Formula  Symmetry  Method  Unit cell volume [Å³]  Number of formula units Z
Au₆Zn₅  Immm  r2SCAN  358.8  2